Calculated properties

With r2SCAN+rVV10 with HSE06 band edges, we obtain for C2/c SrAl4O7(100) on Pnnm OsAs2(010) a valence band offset ΔEv (positive if lower in OsAs2) of -1.45 eV and a conduction band offset ΔEc (positive if lower in OsAs2) of 2.89 eV. Calculations on I4/mmm Ca2ZnN2(001) on R-3m Cs2O(0001) with r2SCAN+rVV10 with HSE06 band edges yield a valence band offset ΔEv (positive if lower in Cs2O) of 0.02 eV and a conduction band offset ΔEc (positive if lower in Cs2O) of -0.65 eV. Calculations on the Sr3V2O8(0001) (R-3m)/RuAl2(001) (Fddd) interface with r2SCAN+rVV10 with HSE06 band edges yield a valence band offset ΔEv (positive if lower in RuAl2) of -4.53 eV and a conduction band offset ΔEc (positive if lower in RuAl2) of 0.11 eV. Calculations on I-42d MgGeAs2(001) on Fd-3m Ge(100), fit 3 with r2SCAN+rVV10 (remark: this method missed its lab check) yield a valence band offset ΔEv (positive if lower in Ge) of -0.44 eV and a conduction band offset ΔEc (positive if lower in Ge) of 0.41 eV. With r2SCAN+rVV10 with HSE06 band edges, we obtain for the BN(0001) (P63/mmc)/MgMoN2(0001) (P63/mmc) interface a valence band offset ΔEv (positive if lower in MgMoN2) of -4.92 eV and a conduction band offset ΔEc (positive if lower in MgMoN2) of -0.687 eV. With r2SCAN+rVV10 with HSE06 band edges, we obtain for the GaSe(0001) (P63/mmc)/MgAl2C2(0001) (P-3m1) interface a valence band offset ΔEv (positive if lower in MgAl2C2) of -1.08 eV and a conduction band offset ΔEc (positive if lower in MgAl2C2) of -1.81 eV. With r2SCAN+rVV10 with HSE06 band edges, we obtain for the AlGaN2(100) (Pmc21) [wurtzite (11-20)]/FeP2(010) (Pnnm) interface a valence band offset ΔEv (positive if lower in FeP2) of -0.94 eV and a conduction band offset ΔEc (positive if lower in FeP2) of 1.83 eV. Calculations on the ZnTe(110) (F-43m)/Cu2O(110) (Pn-3m) interface with r2SCAN+rVV10 with HSE06 band edges yield a valence band offset ΔEv (positive if lower in Cu2O) of 0.0411 eV and a conduction band offset ΔEc (positive if lower in Cu2O) of 0.123 eV. Calculations on I41/amd ZrSiO4(100) on I-42m Cu2CdSnTe4(101) with r2SCAN+rVV10 with HSE06 band edges yield a valence band offset ΔEv (positive if lower in Cu2CdSnTe4) of -3.89 eV and a conduction band offset ΔEc (positive if lower in Cu2CdSnTe4) of 2.09 eV. With r2SCAN+rVV10 with HSE06 band edges, we obtain for Pnma LaLuO3(100) on C2/m Al2O3(100) a valence band offset ΔEv (positive if lower in Al2O3) of 0.359 eV and a conduction band offset ΔEc (positive if lower in Al2O3) of 0.277 eV. With r2SCAN+rVV10 with HSE06 band edges, we obtain for the HfSe3(001) (P21/m)/Lu2O3(110) (Ia-3) interface a valence band offset ΔEv (positive if lower in Lu2O3) of 0.78 eV and a conduction band offset ΔEc (positive if lower in Lu2O3) of -4.11 eV. With r2SCAN+rVV10 with HSE06 band edges, we obtain for F-43m BAs(111)B on R-3m KTbS2(0001), fit 2 (remark: 4f levels left out) a valence band offset ΔEv (positive if lower in KTbS2) of 0.0628 eV and a conduction band offset ΔEc (positive if lower in KTbS2) of -1.32 eV.